{"compound": "cubic LaIrGe", "space_group": "P213, cubic", "method": "r2SCAN meta-GGA", "density [g/cm³]": 9.73, "energy above competing phases [meV/atom]": -29, "cohesive energy [eV/atom]": 5.92, "states at Fermi level [per eV per atom]": 0.28}
{"compound": "triclinic Li4MoO5", "space_group": "P-1, triclinic", "method": "r2SCAN meta-GGA", "density [g/cm³]": 3.85, "energy above competing phases [meV/atom]": 11, "cohesive energy [eV/atom]": 4.90}
{"compound": "Mn3F8", "space_group": "P-1", "method": "DFT (PBE)", "density [g/cm³]": 3.39, "energy above competing phases [meV/atom]": 19, "cohesive energy [eV/atom]": 4.31}
{"compound": "rhombohedral Sr3ZnPtO6", "space_group": "R-3c, rhombohedral", "method": "r2SCAN meta-GGA", "density [g/cm³]": 6.87, "energy above competing phases [meV/atom]": -29, "cohesive energy [eV/atom]": 4.94}